Computed values

[OFR2] tetragonal Rh5InAl4 [P4/mmm, #123], Tl_Al (site 1 of 2), site fraction 1/16: electronic DOS in a window of about ±0.4 eV centered on the Fermi energy = 0.279 states/eV per atom
[SOGGA] triclinic La3Zn8GaIn3 [P1, #1], closely spaced dopants: electronic DOS in a window of about ±0.4 eV centered on the Fermi energy = 0.427 states/eV per atom
[MS0] triclinic Ba4PtAg2 [P-1, #2]: electronic DOS in a window of about ±0.4 eV centered on the Fermi energy = 0.604 states/eV per atom
[DFT (LDA)] triclinic TiNb4TaC6 [P1, #1], neutral V_C (next to 4 Nb and 2 Ti), 36-atom supercell: electronic DOS in a window of about ±0.4 eV centered on the Fermi energy = 0.340 states/eV per atom
[r2SCAN+SOC] W [Pm-3n], Sn substituting for W (14-fold site), 1 in 32: electronic DOS in a window of about ±0.4 eV centered on the Fermi energy = 0.402 states/eV per atom
[DFT-PBEsol] orthorhombic CaRhIn [Pnma, #62]: electronic DOS in a window of about ±0.4 eV centered on the Fermi energy = 0.506 states/eV per atom, isotropic shear modulus μ (Hill approximation) = 25.98 GPa, isotropic Young's modulus in the Voigt–Reuss–Hill (VRH) scheme = 70.25 GPa, isotropic Poisson ratio (VRH) = 0.352, longitudinal acoustic velocity (polycrystalline average) = 4.119 km/s, polycrystalline transverse sound velocity = 1.967 km/s
[DFT (LDA)] tetragonal Ru6NiCu2Al5 [P4mm, #99]: electronic DOS in a window of about ±0.4 eV centered on the Fermi energy = 0.891 states/eV per atom
[DFT-HSE06] Ti6CSb2 [P-62m]: electronic DOS in a window of about ±0.4 eV centered on the Fermi energy = 0.581 states/eV per atom
[DFT-PBEsol] hexagonal ScZn2 [P6_3/mmc, #194], Cd_Zn (6-fold site), site fraction 1/24: electronic DOS in a window of about ±0.4 eV centered on the Fermi energy = 0.858 states/eV per atom
[r2SCAN+D3(BJ)+SOC] orthorhombic HfZr2Rh6Ga3 [Immm, #71]: electronic DOS in a window of about ±0.4 eV centered on the Fermi energy = 0.288 states/eV per atom
[DFT-r2SCAN] tetragonal PdCuZnAl [P4mm, #99], Ga_Zn, site fraction 1/8: electronic DOS in a window of about ±0.4 eV centered on the Fermi energy = 0.263 states/eV per atom
[DFT-HSE06] Ru2Co8Ni [C2/m]: electronic DOS in a window of about ±0.4 eV centered on the Fermi energy = 0.357 states/eV per atom, near-EF spin polarization = -30.34 %, maximum spin magnetic moment on a single atom = 2.154 μ_B
[r2SCAN+SOC] Y6C2N [C2/m], neutral C vacancy, 36-atom cell (remark: doubtful: the average over energy may be far from the value at the Fermi level itself, and can even change the other way): electronic DOS in a window of about ±0.4 eV centered on the Fermi energy = 0.761 states/eV per atom
[MVS] orthorhombic Hf3Co6B3Si2Ge [Fmm2, #42]: electronic DOS in a window of about ±0.4 eV centered on the Fermi energy = 0.529 states/eV per atom
[DFT-PBEsol] Sr3PtGa3Ge2 [P31m], neutral Pt-on-Ga antisite, 27-atom cell: electronic DOS in a window of about ±0.4 eV centered on the Fermi energy = 0.454 states/eV per atom
[EV93] orthorhombic BaCd2CuO4 [Amm2, #38]: electronic DOS in a window of about ±0.4 eV centered on the Fermi energy = 0.270 states/eV per atom